Simulation summary

[DFT (PBEsol)] orthorhombic K2PdS2 (#36): volume = 24.3 Å³/atom
[r²SCAN+D3(BJ)] hexagonal TaW3Se8 (#187): density of states within about 0.4 eV of the Fermi level = 0.200 states/eV per atom
[r²SCAN+U] monoclinic YTiO3 (#9): density = 4.81 g/cm³, energy above competing phases = 43 meV/atom
[r²SCAN with HSE06 band edges] Sb3Zr on an a-SiO2 substrate (remark: a learned potential made the glass; doubtful): hole barrier = 4.80 eV
[r2SCAN meta-GGA] rhombohedral Sc2SiS (#166): mean phonon frequency (Sc) = 202 cm-1, mean phonon frequency (Si) = 289 cm-1, mean phonon frequency (S) = 243 cm-1
[r2SCAN meta-GGA] trigonal Cs2SnAs2O6 (#164), at 600 K: median speed (heat carriers along the worst direction) = 1.1 km/s, median lifetime (heat carriers along the worst direction) = 2.4 ps
[r2SCAN meta-GGA] orthorhombic LaNi5Si3 (#63): electrons per atom (filled shells, La 5d) = 2.3, band centre from the Fermi level (filled shells, La 5d) = -2.89 eV, electrons per atom (filled shells, La 4f) = 0.2, band centre from the Fermi level (filled shells, La 4f) = -1.99 eV, electrons per atom (filled shells, Ni 3d) = 8.9, band centre from the Fermi level (filled shells, Ni 3d) = -2.36 eV
[r2SCAN meta-GGA] MgCoNi14 (Amm2): plasma frequency = 5.24 eV, rms Fermi velocity = 3.20 ×10⁵ m/s, resistivity times mean free path = 8.34 ×10⁻¹⁶ Ω m², lowest plasma frequency = 4.80 eV, highest plasma frequency = 5.48 eV, resistivity times mean free path along best axis = 7.34 ×10⁻¹⁶ Ω m²